Computed values

At the r²SCAN level, the (101̄4) face of L11 PdAg shows a specific surface energy of 1.41 J m-2.
At the r²SCAN+rVV10 level, the (100) surface of Na2PbO2 [Pbcn] shows a specific surface energy of 0.23 J m-2.
According to r²SCAN+rVV10, the (102) face of barium bismuth oxide Ba₅Bi₂O₂ [P4/mmm, tetragonal] has a specific surface energy of 0.59 J m-2.
At the r²SCAN level, the (110) face of V-Mo compound VMo [Pm3̄m, cubic] shows a specific surface energy of 2.90 J m-2.
At the r²SCAN level, the (011̄2) face of Lu-Fe-Co compound Lu₃Fe₇Co₂ [R3̄m, rhombohedral] shows a specific surface energy of 1.98 J m-2.
At the r²SCAN level, the (111) face of Heusler TmAu₂In (terminated by half a layer of In, with Au beneath) shows a specific surface energy of 1.08 J m-2.
At the GGA-PBEsol level, the (211) face of Sc-Zr-Os compound ScZr₃Os₄ [Im3̄m, cubic] shows a specific surface energy of 2.79 J m-2.
At the GGA-PBEsol level, the (100) face of scandium zirconium sulfide ScZrS [P4/nmm, tetragonal] (9.0 Å film) shows a specific surface energy of 1.50 J m-2.
According to r²SCAN, the (011̄5) face of strontium nickel oxide SrNi₄O₈ [R3̄m, rhombohedral] (remark: may be polar) has a specific surface energy of 0.87 J m-2.
At the r²SCAN level, the (111) face of barium nickel arsenide BaNiAs₂ [Cmcm, orthorhombic] (no spin) shows a specific surface energy of 0.62 J m-2.
At the r²SCAN level, the (0001) face of vanadium chromium gallium carbide VCr₃Ga₂C₂ [P3m1, trigonal] (no spin) shows a specific surface energy of 2.49 J m-2.
At the GGA-PBEsol level, the (100) face of barium thorium silver selenide Ba₂ThAg₂Se₅ [C2/m, monoclinic] (19.0 Å film) shows a specific surface energy of 0.46 J m-2.
According to r²SCAN, the (101̄) face of Rh₄GeSb₃ [Pm, monoclinic] has a specific surface energy of 1.16 J m-2.
According to r²SCAN+rVV10, the (001) face of In₂GeTe [I4̄2d, tetragonal] has a specific surface energy of 0.70 J m-2.
According to r²SCAN+U, the (112) surface of Cu2ZrO4 [I41/a] (remark: may be polar) has a specific surface energy of 1.63 J m-2.
According to r²SCAN+rVV10, the (001) face of Cd₂Sn₂SbP₃ [C2, monoclinic] (remark: may be polar) has a specific surface energy of 0.75 J m-2.
According to r²SCAN, the (0001) face of Mn-Co-Ga compound MnCo₂Ga₄ [R3̄m, rhombohedral] has a specific surface energy of 1.57 J m-2.
At the r²SCAN level, the (0001) face of BiSbSiO₆ [P312, trigonal] (remark: may be polar) shows a specific surface energy of 2.50 J m-2.
According to r²SCAN, the (310) surface of Co2Be [I4/mcm] has a specific surface energy of 2.57 J m-2.
According to r²SCAN+rVV10, the (0001) surface of LiBeSb [P63mc] has a specific surface energy of 0.65 J m-2.
According to r²SCAN, the (111) surface of CoGe2 [Cmce] (no spin) has a specific surface energy of 1.19 J m-2.
At the r²SCAN level, the (100) face of xenotime-type ScAsO₄ shows a specific surface energy of 0.69 J m-2.
According to GGA-PBEsol, the (110) face of Au-Zn-Ga compound AuZn₂Ga [P4/mmm, tetragonal] (4.9 Å film) has a specific surface energy of 0.60 J m-2.
According to r²SCAN, the (10-4) surface of Sc4Hf3O12 [P-1] has a specific surface energy of 1.19 J m-2.
According to r²SCAN, the (111) face of Hf₈ON₂ [C2/m, monoclinic] has a specific surface energy of 2.19 J m-2.
At the r²SCAN level, the (101̄1) face of Mg₂SeS [R3̄m, rhombohedral] (terminated by half a layer of S, with Mg beneath) shows a specific surface energy of 0.75 J m-2.
At the r²SCAN+rVV10 level, the (110) face of LiMgMnIn₁₃GaAs₁₆ [C2, monoclinic] shows a specific surface energy of 0.71 J m-2.
At the HSE level, the (11-20) surface of Sc2AsTe [P63/mmc] (7.8 Å film) (remark: doubtful: it includes the strain energy of another functional's geometry) shows a specific surface energy of 1.08 J m-2.
At the GGA-PBEsol level, the (107) surface of BaCr2As2 [I4/mmm] shows a specific surface energy of 1.09 J m-2.
According to r²SCAN, the (102) face of silver zinc indium sulfide AgZn₂InS₄ [I4̄2m, tetragonal] has a specific surface energy of 0.49 J m-2.
At the SevenNet-0 (machine-learned potential) level, the (101̄0) face of scandium zirconium nitride ScZr₂N₃ [P3̄m1, trigonal] (8.3 Å film) shows a specific surface energy of 2.52 J m-2.
According to r²SCAN+U, the (101̄) face of zinc nickel oxide ZnNi₉O₁₀ [P1̄, triclinic] (terminated by 2 O (out of Ni₂O₂), with 2 Ni (out of Ni₂O₂), Ni₂O₂ and ZnNiO₂ beneath) has a specific surface energy of 2.35 J m-2.